First-principles data

manganese(II) aluminate spinel (Fd-3m) by DFT-PBEsol -> cell volume (56 atoms) 549.1 Å³
W3Nb (Pm-3n) by DFT (r2SCAN) -> cell volume 133.5 Å³, number of atoms in the cell 8
MgCu2-type Al2Sc by PET-OMAD-S (machine-learned potential) -> cell volume 426.3 Å³, number of formula units Z 8
SnNi2Li (Fm-3m) by DFT (r2SCAN) -> cell volume (Z = 4) 209.8 Å³, volume per atom 13.11 Å³
Ga2Te3 (I41md) by r2SCAN+rVV10 -> cell volume (20 atoms) 692.6 Å³
trichromium silicide (Pm-3n) by DFT (r2SCAN) -> cell volume (Z = 2) 91.68 Å³
BiPbNi3S2 (R-3m) by DFT (r2SCAN) -> cell volume (hexagonal axes, Z = 3) 378.4 Å³
rock salt cadmium monoxide by mBEEF -> cell volume (8 atoms) 107.2 Å³
Zr4VGe3 (I4/mcm) by DFT (r2SCAN) -> cell volume 584.3 Å³, number of formula units Z 4, volume per atom 18.26 Å³
CuNCO (P2_1/m) by PET-OMat-S+D3(BJ) (machine-learned potential) -> cell volume (8 atoms) 106.3 Å³
Ga9Co3Gd (R32) by PBE+U -> cell volume (hexagonal axes) 1272 Å³, number of formula units Z 6, volume per atom 16.31 Å³
HfNp2Na3S6 (C2/m) by DFT (r2SCAN) -> cell volume 534.5 Å³, number of formula units Z 2
NpPbLi2S4 (P2/m) by DFT (r2SCAN) -> cell volume 175.7 Å³, number of formula units Z 1
InCu2Pt (I-4m2) by DFT (r2SCAN) -> cell volume 117.1 Å³, number of formula units Z 2, volume per atom 14.64 Å³
Mo15Ta (Pm-3m) by EAM (force field) -> cell volume 251.8 Å³, number of formula units Z 1
SnKRbCl6 (I-4) by hybrid DFT (HSE06) -> cell volume (Z = 2) 545.8 Å³, volume per atom 30.32 Å³